Computed values

When α-NaFeO2-type KBiS2(10-14) on a cubic CdS(110) substrate is calculated with r2SCAN+rVV10, the work of separation is 0.524 J/m², the shortest distance across is 2.66 Å and the interface dipole is -1.76 eV.

When VMnRhIr [Pmmm] is calculated with DFT-r2SCAN, the sizes of spin moments (with spin-orbit coupling, V) is 1.18 μB, the sizes of spin moments (with spin-orbit coupling, Mn) is 3.33 μB and the net spin moment (with spin-orbit coupling) is 2.13 μB per formula unit.

When Ti3MoRh [Cmcm] is calculated with DFT-r2SCAN, the elastic constant (C11) is 237 GPa, the elastic constant (C12) is 69.6 GPa, the elastic constant (C13) is 132 GPa, the elastic constant (C22) is 225 GPa, the elastic constant (C23) is 77.4 GPa and the elastic constant (C33) is 249 GPa.

When Ba2Au4Ge3Sb [P-4m2] is calculated with DFT-r2SCAN (remark: metallic, and in good metals electrons carry most of the heat), the bulk over shear modulus is 3.13, the longitudinal sound speed is 3.24 km/s, the transverse sound speed is 1.53 km/s, the mean sound speed is 1.73 km/s, the Debye temperature is 179 K and the minimum lattice thermal conductivity is 0.42 W/(m K).

When rhombohedral Fr3Rb5H8 [R-3m] is calculated with r2SCAN+rVV10, the electron density of states mass is 0.50 m_e, the effective density of conduction states at 300 K is 8.7e+18 per cm³, the distance to the next conduction band is 0.23 eV, the hole mass is 0.82 m_e, the hole density of states mass is 0.77 m_e and the effective density of valence states at 300 K is 1.7e+19 per cm³.

When double perovskite Sr2YNbO6 is calculated with DFT-r2SCAN, the mean Bader basin volume (Sr) is 16.5 Å³, the mean Bader basin volume (Y) is 12.0 Å³, the mean Bader basin volume (Nb) is 8.8 Å³ and the mean Bader basin volume (O) is 14.5 Å³.

We ran DFT-r2SCAN on orthorhombic La2Pd6AsP [Pmmn] and found that its states at the Fermi level is 0.37 per eV per atom.

We ran r2SCAN+rVV10 on Ba6Sb2AsN [P21/c] and found that its elastic constant (C46) is 2.3 GPa.

We ran DFT-r2SCAN on Y12ZrIn3 [P4/mmm] and found that its net magnetic moment is 0.20 μB per atom.

We ran DFT-PBEsol on monoclinic CaSrSb2As2 [Pm] and found that its density is 5.454 g/cm³, its mean distance to the nearest neighbour is 2.875 Å, its lattice constant a is 4.355 Å, its lattice constant b is 4.222 Å, its lattice constant c is 8.862 Å and its β of the conventional cell is 103.2 °.

When triclinic Mn7(PO4)6 [P-1] is calculated with Meep, on r2SCAN+U with the gap of HSE06, the wire-grid extinction ratio at 365 nm is 2.3 dB and the wire-grid transmittance at 365 nm is 85 %.

When interstitial Sr (Sr_i) in trigonal SrMg2N2 [P-3m1] is calculated with r2SCAN with HSE06 band edges (remark: further charges may be stable), the transition level above valence band (+2/+1) is 2.86 eV, the transition level below conduction band (+2/+1) is 0.05 eV, the transition level above valence band (+1/0) is 2.90 eV and the transition level below conduction band (+1/0) is 0.01 eV.